DFT results

compound  symmetry  functional  result
NH4InCl4  I41/a  r²SCAN+rVV10  cell volume V (40 atoms) 727.6 Å³
InBN2  #187  r²SCAN+rVV10  unit cell volume (Z = 1) 46.73 Å³
YInO3  R32  MACE-MPA-0 (machine-learned potential)  unit cell volume (hexagonal axes, 30 atoms) 426.0 Å³
YSbO4  #2  r2SCAN  cell volume (24 atoms) 300.0 Å³
LiHf2Os3Si3  #38  r2SCAN  unit-cell volume (18 atoms) 266.9 Å³; volume per atom 14.83 Å³
CuAgZnSiSTe3  #1  rMS-RPBEl  conventional cell volume 207.9 Å³; number of formula units Z 1; volume per atom 25.99 Å³
WMoSe4  #51  PBE+D3(BJ)  volume of the conventional unit cell 237.0 Å³; number of formula units Z 2
Cd3HgS2Te2  #160  PBEsol+D3(BJ)  conventional cell volume (hexagonal axes) 672.8 Å³; number of formula units Z 3; volume per atom 28.03 Å³
Na2CO3 (disodium carbonate)  #12  PET-MAD-S 1.6 (machine-learned potential)  conventional cell volume (Z = 4) 268.9 Å³
scheelite-type rubidium pertechnetate  -  r2SCAN  volume of the conventional unit cell 448.3 Å³; number of atoms in the cell 24
LaSi2NbO8  #119  PBE  volume of the conventional unit cell 291.0 Å³; number of formula units Z 2; volume per atom 12.12 Å³
KYSSe  #160  PBEsol  unit-cell volume (hexagonal axes, Z = 3) 318.7 Å³; volume per atom 26.56 Å³
FrTlCl3  #225  r²SCAN+D4  unit cell volume (Z = 8) 1387 Å³
Na3Fe(BO3)2  #14  r²SCAN+U  unit cell volume 515.0 Å³; number of formula units Z 4; volume per atom 10.73 Å³
Rb4Ge(P2Se6)2  #29  vdW-DF3-opt2  unit-cell volume 2454 Å³; number of atoms in the cell 84
Ti3TaSi8  Cm  r2SCAN  volume of the unit cell (24 atoms) 343.3 Å³; volume per atom 14.30 Å³
Pb5SeS4  I4/m  r2SCAN  volume of the conventional unit cell 544.6 Å³; number of formula units Z 2
Ti3Ta3C4N2  #99  r²SCAN+SOC  unit cell volume (Z = 1) 125.6 Å³
Ge2TeS  #123  PBE  unit cell volume 95.23 Å³; number of atoms in the cell 4; volume per atom 23.81 Å³
PbSnNb2S4  #166  r²SCAN+rVV10  unit-cell volume (hexagonal axes) 498.0 Å³; number of formula units Z 3; volume per atom 20.75 Å³
ZrPtIn  #194  r2SCAN  cell volume V (Z = 2) 116.3 Å³
AlInN2  #166  PET-OMat-S+D3(BJ) (machine-learned potential)  cell volume (hexagonal axes, 24 atoms) 250.2 Å³
LiMnF4  #109  r²SCAN+U  cell volume V 266.9 Å³; number of formula units Z 4
BaGeSb  #187  MS2  unit cell volume (Z = 1) 97.10 Å³